First-principles data

r2SCAN meta-GGA run on Y6Ge2PS3 in C2/m finished: mean interband ε2 from 800 to 2500 nm = 6.1
r2SCAN meta-GGA run on CuPt3Fe2 in P4/mmm, No. 123 finished: mean interband ε2 from 800 to 2500 nm = 25
r2SCAN meta-GGA run on Zn2Rh2Si in P4/mbm, No. 127 finished: mean interband ε2 from 800 to 2500 nm = 9.8
r2SCAN meta-GGA run on Zn2YGe2 in Cmcm, No. 63 finished: mean interband ε2 from 800 to 2500 nm = 34
r²SCAN+rVV10 run on Sn2AgSeS3 in R-3m, No. 166 finished: mean interband ε2 from 800 to 2500 nm = 0.63
r2SCAN meta-GGA run on VTaP in P-62m, No. 189 finished: mean interband ε2 from 800 to 2500 nm = 42
r2SCAN meta-GGA run on Ti3NbSn2 in Cmmm finished: mean interband ε2 from 800 to 2500 nm = 36
r2SCAN meta-GGA run on Ba2Pd6AsP in R-3m finished: mean interband ε2 from 800 to 2500 nm = 19